[r²SCAN] LaCuSnS3 (No. 11): Sn 5s-band center vs. VBM (occupied states) = -6.00 eV, 5p orbital population per Sn atom (occupied states) = 1.5, 3p orbital population per S atom (occupied states) = 4.7, S 3p-band center vs. VBM (occupied states) = -3.28 eV
[r2SCAN+rVV10] KUS3 (Pm-3m): S 3p-band center vs. VBM (occupied states) = -2.09 eV
[r2SCAN+rVV10] SrSn3Te4 (Cmmm): Te 5p-band center vs. VBM (occupied states) = -2.76 eV
[r2SCAN+rVV10] TlAgZrTe3 (P21/m): Zr 4d-band center vs. VBM (occupied states) = -2.81 eV, 5s orbital population per Te atom (occupied states) = 1.8, Te 5s-band center vs. VBM (occupied states) = -11.26 eV, 5p orbital population per Te atom (occupied states) = 4.5, Te 5p-band center vs. VBM (occupied states) = -2.67 eV
[r2SCAN+rVV10] KLiNp2Se4 (Cmcm): Se 4p-band center vs. VBM (occupied states) = -2.99 eV
[r2SCAN+rVV10] Cs2ThCl8 (No. 12): Cl 3p-band center vs. VBM (occupied states) = -1.36 eV
[r2SCAN+rVV10] CsK2BP2 (No. 15): P 3p-band center vs. VBM (occupied states) = -1.57 eV
[r²SCAN] GaTi4Se4S4 (F-43m): Se 4p-band center vs. VBM (occupied states) = -3.23 eV, 3p orbital population per S atom (occupied states) = 4.5, S 3p-band center vs. VBM (occupied states) = -3.59 eV
[r2SCAN+rVV10] Rb2MnZrS4 (Fddd): S 3p-band center vs. VBM (occupied states) = -2.04 eV
[r2SCAN+rVV10] Ga2Te5 (No. 9): Te 5p-band center vs. VBM (occupied states) = -2.57 eV
[r2SCAN+rVV10] SrIn2As2 (No. 11): As 4p-band center vs. VBM (occupied states) = -2.70 eV
[r2SCAN+rVV10] Cs2Ag2ZrS4 (No. 21): S 3p-band center vs. VBM (occupied states) = -2.13 eV